RbOH (rubidium hydroxide) [Cmc2_1, orthorhombic] | r²SCAN | unit-cell volume: 188.4 Å³ | number of formula units Z: 4 | volume per atom: 15.70 Å³
C8H15FN6O4S [P-1, triclinic] | r2SCAN+rVV10 | cell volume: 644.0 Å³ | number of formula units Z: 2 | volume per atom: 9.200 Å³
Pa2GeSbH2 [P-3m1, trigonal] | r²SCAN | volume of the unit cell: 108.8 Å³ | number of formula units Z: 1
Nb2MnRu [Fm-3m, cubic] | PET-OMat-S (machine-learned potential) | unit cell volume: 245.7 Å³ | number of atoms in the cell: 16 | volume per atom: 15.36 Å³
Pd2GeSi [P21/m] | PET-OMat-S (machine-learned potential) | unit cell volume: 127.1 Å³ | number of formula units Z: 2 | volume per atom: 15.89 Å³
PbZn2S3 [P3m1, trigonal] | MACE-MPA-0 (machine-learned potential) | cell volume (6 atoms): 146.3 Å³
DyAlO3 (dysprosium orthoaluminate) [R-3c, rhombohedral] | SevenNet-0 (machine-learned potential) | cell volume (hexagonal axes): 310.5 Å³ | number of formula units Z: 6
BiCl3 (bismuth trichloride) [P6_3/m, hexagonal] | WC (remark: doubtful: it relaxed to a cell whose proportions differ from the given one's by over 8%) | unit cell volume (Z = 2): 202.9 Å³
SrPd2Al [P63/mmc] | PBEsol | conventional cell volume: 170.7 Å³ | number of atoms in the cell: 8 | volume per atom: 21.34 Å³
Ac3Au3As4 [I-43d] | r²SCAN | cell volume (Z = 4): 1026 Å³
AgNiAsCl [R3m] | PET-OMAD-S (machine-learned potential) | unit cell volume (hexagonal axes): 207.2 Å³ | number of formula units Z: 3
BaNdInO4 [Cmcm, orthorhombic] | r²SCAN | conventional cell volume (28 atoms): 446.3 Å³ | volume per atom: 15.94 Å³
alpha-cristobalite SiO2 [P41212] | PBEsol | unit cell volume: 152.9 Å³ | number of formula units Z: 4 | volume per atom: 12.74 Å³
FeB-type LaCu | r²SCAN | cell volume V: 196.6 Å³ | number of atoms in the cell: 8
C11H9AgClN3S [P-1] | r2SCAN+rVV10 | cell volume V (52 atoms): 572.0 Å³
In7Ge3 [P2/m] | r²SCAN | volume of the conventional unit cell: 2066 Å³ | number of formula units Z: 8 | volume per atom: 25.83 Å³
Sc3Pt2Sn3 [P-62m, hexagonal] | PBEsol | unit-cell volume (8 atoms): 159.0 Å³
IrCu2 [P-3m1, trigonal] | PET-OMat-S (machine-learned potential) | volume of the conventional unit cell: 38.97 Å³ | number of formula units Z: 1 | volume per atom: 12.99 Å³
AgTlTe2 [I-42d, tetragonal] | HSE06 | unit cell volume (Z = 4): 562.7 Å³
Sn2Cd2SSe3 [R3m] | PBEsol | unit cell volume (hexagonal axes): 565.8 Å³ | number of formula units Z: 3
ZnCrO4 [Fd-3m] | r²SCAN | unit cell volume: 565.0 Å³ | number of atoms in the cell: 48 | volume per atom: 11.77 Å³
In2TeSe [Fmmm, orthorhombic] | vdW-DF-cx | volume of the conventional unit cell (32 atoms): 964.4 Å³
Au4Ag4Ge [I4/mmm, tetragonal] | LDA | cell volume (18 atoms): 298.0 Å³
Ca3MgSe4 [Pm-3m, cubic] | LDA | cell volume V: 187.6 Å³ | number of atoms in the cell: 8 | volume per atom: 23.45 Å³
LuPt2B [P6_222, hexagonal] | PBEsol | unit cell volume (12 atoms): 185.9 Å³
Ga3Al2Sb5 [R3m, rhombohedral] | PET-OMat-S+D3(BJ) (machine-learned potential) | volume of the conventional unit cell (hexagonal axes): 868.6 Å³ | number of atoms in the cell: 30 | volume per atom: 28.95 Å³
Y2CuSi2 [C2/m, monoclinic] | r²SCAN | unit cell volume: 387.4 Å³ | number of atoms in the cell: 20 | volume per atom: 19.37 Å³
CaLaZr2O6 [R32, rhombohedral] | r²SCAN | cell volume V (hexagonal axes): 409.4 Å³ | number of formula units Z: 3
1T-germanium(II) iodide | rVV10 | unit-cell volume: 109.4 Å³ | number of formula units Z: 1 | volume per atom: 36.47 Å³
CsKNa2 [P4/mmm, tetragonal] | PBE | conventional cell volume (4 atoms): 250.3 Å³
Ca2MgNBi [P4/mmm, tetragonal] | PET-OMAD-S (machine-learned potential) | cell volume: 103.9 Å³ | number of atoms in the cell: 5
Sr2HfTaO6 [I4/m, tetragonal] | SevenNet-0 (machine-learned potential) | volume of the unit cell (Z = 2): 274.3 Å³